We ran r²SCAN (on a learned potential's structures, which DFT didn't relax again where its forces were small, with any size correction from that potential's own relaxations) on hexagonal WZr₂HfC₄ (P6₃/mmc) (ion: Cu, by: interstitial, directions: 1) and found that its Em (Cu_i, lowest-barrier path) is 1.04 eV. When triclinic Co₂Gd₅O₁₂ (P1) is calculated with r²SCAN+U, the convex hull distance ΔE_hull is 28 meV atom⁻¹ and the ρ is 7.40 g/cc. When tetragonal InCuPt₂ (P4/mmm) is calculated with r2SCAN meta-GGA, the Fermi-level DOS including spin-orbit effects is 0.27 per eV per atom. When Ti6InSb (Pm-3) is calculated with r2SCAN meta-GGA, the absorption cross section per unit volume of a small sphere in water from 400 to 700 nm is 16 μm²/μm³ and the absorption cross section per unit volume of a small sphere in water from 700 to 1350 nm is 4.5 μm²/μm³. When a H interstitial in orthorhombic WYB₄ (Pbam) is calculated with DD-RSH-CAM, the ε(1+/0) − Ev is 0.33 eV and the Ec − ε(1+/0) is 0.00 eV. We ran r²SCAN+U on monoclinic Ni₂CoP₂O₈ (P2₁) and found that its net magnetization is 0.00 μB/atom. We ran r²SCAN+rVV10 on monoclinic PuLa₂Ba₃Te₆ (C2/m) and found that its ΔHf is -1.88 eV atom⁻¹. We ran r2SCAN meta-GGA on titanite (calcium titanium silicate) (C2/c) and found that its dominant Raman mode frequency is 425 1/cm, its Raman peak area percent (strongest line) is 14, its Raman efficiency of the strongest peak is 72 ×10⁻⁹ per cm per sr, its Raman efficiency summed over all modes is 500 ×10⁻⁹ per cm per sr and its mean ε∞ is 4.11.